Calculated properties

CuIn [Pm-3m, no. 221] by RPBE -> volume of the conventional unit cell 37.35 Å³, number of formula units Z 1, volume per atom 18.67 Å³
Cs₂BiPO₄ [C2, no. 5] by DFT-PBE -> volume of the conventional unit cell (16 atoms) 382.5 Å³
Hf₂MnCo₃ [R-3m, no. 166] by DFT-PBEsol -> volume of the conventional unit cell (hexagonal axes) 238.2 Å³, number of atoms in the cell 18, volume per atom 13.23 Å³
Sn₃Se₂Te [I4/mmm, no. 139] by DFT-PBEsol -> volume of the conventional unit cell 335.9 Å³, number of formula units Z 2, volume per atom 27.99 Å³
AuCd5 [P-62m] by DFT-PBEsol -> volume of the conventional unit cell (Z = 1) 116.9 Å³
ScIn₃ [I4/mmm, no. 139] by DFT-PBEsol -> volume of the conventional unit cell (Z = 2) 178.7 Å³
ordered In₀.₅Sc₀.₅N [P3m1, no. 156] by PET-MAD-S 1.6 (machine-learned potential) -> volume of the conventional unit cell (4 atoms) 59.84 Å³
RuIr [P-3m1, no. 164] by DFT (r2SCAN) -> volume of the conventional unit cell (Z = 2) 55.46 Å³, volume per atom 13.86 Å³
PtMg2 [Fm-3m] by PET-OMat-S (machine-learned potential) -> volume of the conventional unit cell (12 atoms) 248.1 Å³, volume per atom 20.67 Å³
AsSeBr [P2₁/m, no. 11] by HSE06+D3(BJ) -> volume of the conventional unit cell (6 atoms) 151.5 Å³
CsMnVO₄ [I-4, no. 82] by r²SCAN+U -> volume of the conventional unit cell 289.1 Å³, number of atoms in the cell 14
Fe₃Rh₃Pt₂ [R-3m, no. 166] by DFT (r2SCAN) -> volume of the conventional unit cell (hexagonal axes) 330.5 Å³, number of atoms in the cell 24, volume per atom 13.77 Å³
In2Te2BrI [Cm] by DFT (LDA) -> volume of the conventional unit cell 419.5 Å³, number of atoms in the cell 12
Ta₂W₂Cu [C2/m, no. 12] by DFT (r2SCAN) -> volume of the conventional unit cell (Z = 2) 160.9 Å³, volume per atom 16.09 Å³
ZrHf₂CN₂ [C2, no. 5] by DFT (r2SCAN) -> volume of the conventional unit cell (Z = 4) 289.6 Å³, volume per atom 12.07 Å³
NbWIrCu [Pmm2, no. 25] by DFT (r2SCAN) -> volume of the conventional unit cell (Z = 1) 59.28 Å³
SrLaGaSnO₆ [Pc, no. 7] by hybrid DFT (HSE06) -> volume of the conventional unit cell 250.2 Å³, number of atoms in the cell 20
CrOs₃ [Pmmn, no. 59] by DFT (r2SCAN) -> volume of the conventional unit cell (8 atoms) 107.5 Å³
ordered Al₀.₅In₀.₅ [P4/mmm, no. 123] by DFT-PBE -> volume of the conventional unit cell 44.24 Å³, number of atoms in the cell 2
In [Pm-3m] by DFT-PBE -> volume of the conventional unit cell (1 atom) 29.17 Å³
WSb₂ [I4/mcm, no. 140] by DFT (r2SCAN) -> volume of the conventional unit cell (Z = 4) 251.6 Å³
ScGaN₂ [P4/mmm, no. 123] by PET-OMat-S (machine-learned potential) -> volume of the conventional unit cell 43.32 Å³, number of formula units Z 1, volume per atom 10.83 Å³
Ta₄Rh [I4/m, no. 87] by DFT (r2SCAN) -> volume of the conventional unit cell (10 atoms) 170.7 Å³
MoN (molybdenum mononitride) [P6₃/mmc, no. 194] by DFT (r2SCAN) -> volume of the conventional unit cell (8 atoms) 79.92 Å³